Calculated properties

With r²SCAN, we obtain for In₃GaN₄ (Cm) a 50 K vibrational entropy of 13.6 J/(mol K), a 100 K vibrational entropy of 48.0 J/(mol K), a 200 K vibrational entropy of 113.6 J/(mol K), a 298 K vibrational entropy of 168.0 J/(mol K), a 600 K vibrational entropy of 288.0 J/(mol K) and a 1000 K vibrational entropy of 385.6 J/(mol K). Calculations on YTiSi (P4/nmm) with r²SCAN yield a distance to the convex hull of 0.0 meV/atom, a cohesive energy Ec of 5.23 eV atom⁻¹, a Fermi-level density of states of 0.40 per eV per atom, a band value of the electronic specific heat coefficient of 2.82 mJ/(mol K²) and a mass per unit volume of 4.41 g/cm3. Calculations on 1T-molybdenum diselenide (MoSe2) (fixed NbSe₂ cell) with PBEsol+DMFT yield a Sommerfeld constant of 3.927 mJ/(mol K²). Calculations on MgBeSi₂As₄ (I4̄) with r²SCAN yield a heat capacity at constant volume (50 K) of 38.4 J/(mol K), a heat capacity at constant volume (100 K) of 86.4 J/(mol K), a heat capacity at constant volume (200 K) of 146.4 J/(mol K), a heat capacity at constant volume (298 K) of 171.2 J/(mol K), a heat capacity at constant volume (600 K) of 192.0 J/(mol K) and a heat capacity at constant volume (1000 K) of 196.8 J/(mol K). With r²SCAN, we obtain for La₃Pd₃Cu₂ (Cmcm) a distance to the convex hull of 41 meV/atom, a cohesive energy Ec of 4.59 eV atom⁻¹, a Fermi-level density of states of 0.54 per eV per atom, a band value of the electronic specific heat coefficient of 10.16 mJ/(mol K²) and a mass per unit volume of 7.99 g/cm3. With r²SCAN, we obtain for Na₂Cu₂F₇ (Imma) a distance to the convex hull of 0.0 meV/atom, a cohesive energy Ec of 3.72 eV atom⁻¹, a Fermi-level density of states of 0.12 per eV per atom, a band value of the electronic specific heat coefficient of 3.2 mJ/(mol K²) and a mass per unit volume of 3.83 g/cm3. In experiments on Y (P63/mmc), the density is 4.47 g/cm³. In experiments on Y (hexagonal, P63/mmc), the cohesive energy is 4.38 eV per atom. In experiments on Y (α, P63/mmc), the Sommerfeld coefficient is 7.878 mJ/(mol K²). Calculations on Y (Fmm2) with r²SCAN yield a distance to the convex hull of 49 meV/atom, a cohesive energy Ec of 4.07 eV atom⁻¹, a Fermi-level density of states of 1.10 per eV per atom, a band value of the electronic specific heat coefficient of 2.58 mJ/(mol K²) and a mass per unit volume of 4.40 g/cm3. Calculations on Sr₂AgGe (P2₁/m) with r²SCAN yield a distance to the convex hull of 56 meV/atom, a cohesive energy Ec of 3.06 eV atom⁻¹, a Fermi-level density of states of 0.62 per eV per atom, a band value of the electronic specific heat coefficient of 5.84 mJ/(mol K²) and a mass per unit volume of 4.85 g/cm3. Calculations on CrBO₄ (I4̄) with PBEsol+DMFT yield a Sommerfeld constant of 51.348 mJ/(mol K²). Calculations on MgAs₂O₆ (P3̄1m) with GGA-PBEsol yield an entropy (298.15 K) of 128.79 J/(mol K), an average electronic part of the relative permittivity of 3.730, a mean long-wavelength refractive index of 1.931 and a refractive index difference ne − no of -0.229. With r²SCAN, we obtain for Sc₂ZnAl₃ (R3̄m) a distance to the convex hull of 2 meV/atom, a cohesive energy Ec of 3.89 eV atom⁻¹, a Fermi-level density of states of 0.60 per eV per atom, a band value of the electronic specific heat coefficient of 8.46 mJ/(mol K²) and a mass per unit volume of 3.72 g/cm3. Calculations on glassy Bi₂O₃–GeO₂–TeO₂ (28.2 mol% Bi₂O₃, 6.4 mol% GeO₂, 65.4 mol% TeO₂) with r2SCAN+rVV10 (remark: a learned potential made the glass) yield a S_vib(300 K) of 3.22 k_B per atom and a zero-point energy of 56.6 meV/atom. With r2SCAN, harmonic, at constant volume, we obtain for AgHgVO₄ (C2/c) a r2SCAN harmonic phonon heat capacity at 298 K of 138.6 J/(mol K). With r2SCAN, harmonic, we obtain for BeGaON (Pca2₁) an edge wavenumber ratio ν_high/ν_low for the first gap in the r2SCAN lattice vibration spectrum (1 in the absence of a gap) of 1, an E_ZPE (r2SCAN) of 92.2 meV/atom and a vibrational entropy S_vib at 298 K (r2SCAN) of 48.4 J/(mol K). Calculations on NiSb2 (Pnnm) with GGA-PBEsol yield a frequency of the lowest Γ-point optical mode (negative values denote imaginary frequencies) of 86.45 cm^-1, an isotropically averaged linear thermal expansion coefficient (TEC) at 300 K of 9.806 ppm/°C, a Gruneisen gamma at 300 K of 1.529, a heat capacity at constant pressure (300 K) of 73.14 J/(mol K) and an entropy (298.15 K) of 109.11 J/(mol K). With r²SCAN, we obtain for EuAu₅ (P6/mmm) a distance to the convex hull of 4 meV/atom, a cohesive energy Ec of 3.69 eV atom⁻¹, a Fermi-level density of states of 0.41 per eV per atom, a band value of the electronic specific heat coefficient of 5.76 mJ/(mol K²), a mass per unit volume of 14.97 g/cm3 and a SOC-corrected formation energy of -0.487 eV atom⁻¹. Calculations on Ca₃AsN (Pnma) with r²SCAN yield a heat capacity at constant volume (50 K) of 30.5 J/(mol K), a heat capacity at constant volume (100 K) of 67.0 J/(mol K), a heat capacity at constant volume (200 K) of 100.0 J/(mol K), a heat capacity at constant volume (298 K) of 112.0 J/(mol K), a heat capacity at constant volume (600 K) of 121.0 J/(mol K) and a heat capacity at constant volume (1000 K) of 123.5 J/(mol K). Calculations on Ca2Pd9Sn3 (Cmcm) with r²SCAN yield a distance to the convex hull of 0.0 meV/atom, a cohesive energy Ec of 4.29 eV atom⁻¹, a Fermi-level density of states of 0.42 per eV per atom, a band value of the electronic specific heat coefficient of 13.9 mJ/(mol K²), a mass per unit volume of 9.02 g/cm3 and a SOC-corrected formation energy of -0.652 eV atom⁻¹. With r²SCAN, we obtain for Cu₃GaF₈ (C2) a distance to the convex hull of 92 meV/atom, a cohesive energy Ec of 3.82 eV atom⁻¹, a Fermi-level density of states of 0.23 per eV per atom, a band value of the electronic specific heat coefficient of 6.5 mJ/(mol K²) and a mass per unit volume of 4.43 g/cm3. With r2SCAN+U, we obtain for SrFe₂(P₂O₇)₂ (P1̄) a 50 K vibrational entropy of 25 J/(mol K), a 100 K vibrational entropy of 86 J/(mol K), a 200 K vibrational entropy of 223 J/(mol K), a 298 K vibrational entropy of 344 J/(mol K), a 600 K vibrational entropy of 622 J/(mol K) and a 1000 K vibrational entropy of 865 J/(mol K). Calculations on Hf₃As₂ (Pnma) with r²SCAN yield a distance to the convex hull of 0.0 meV/atom, a cohesive energy Ec of 5.99 eV atom⁻¹, a Fermi-level density of states of 0.40 per eV per atom, a band value of the electronic specific heat coefficient of 4.75 mJ/(mol K²), a mass per unit volume of 11.75 g/cm3 and a SOC-corrected formation energy of -1.024 eV atom⁻¹. With r²SCAN, we obtain for AcRuPN (P4/nmm) a distance to the convex hull of 0.0 meV/atom, a cohesive energy Ec of 5.78 eV atom⁻¹, a Fermi-level density of states of 0.26 per eV per atom, a band value of the electronic specific heat coefficient of 2.48 mJ/(mol K²), a mass per unit volume of 9.21 g/cm3 and a SOC-corrected formation energy of -1.276 eV atom⁻¹. With GGA-PBEsol, we obtain for magnesium boron nitride (Mg3BN3) (P4/mmm) (at 5 GPa) an entropy (298.15 K) of 101.99 J/(mol K). With r2SCAN+rVV10, we obtain for BiMn4Se8 (R-3m) a distance to the convex hull of 66 meV/atom, a cohesive energy Ec of 3.55 eV atom⁻¹, a Fermi-level density of states of 0.30 per eV per atom, a band value of the electronic specific heat coefficient of 9.2 mJ/(mol K²), a mass per unit volume of 5.61 g/cm3 and a SOC-corrected formation energy of -0.611 eV atom⁻¹.